Simulation summary

Crystal  Space group  Theory  Result
Ho₅V₂O₁₂  P1̄  r²SCAN+U  largest spin moment within a sphere without 4f moments 0.40 μB
HoMn₁₂  I4̄m2  r²SCAN  largest spin moment within a sphere without 4f moments 3.78 μB; best other order less best altermagnet -21 meV per magnetic atom
Dy₅Mo₂O₁₂  C2  r²SCAN+U  largest spin moment within a sphere without 4f moments 0.72 μB
NdCo₃Ga₂  P6/mmm  r²SCAN  largest spin moment within a sphere without 4f moments 1.85 μB